HSE06 run on CaSb7Te6 in Pm, near pair finished: calculated energy of the lowest unoccupied state relative to the highest occupied state = 0.000 eV
r2SCAN+rVV10 run on In2GaPAs2 in P3m1, lead at the indium position (site 3 of 4), 1/12 substitution finished: calculated energy of the lowest unoccupied state relative to the highest occupied state = 0.000 eV